First-principles data

ZnPbOTe [No. 186] by WC → calculated band gap 1.06 eV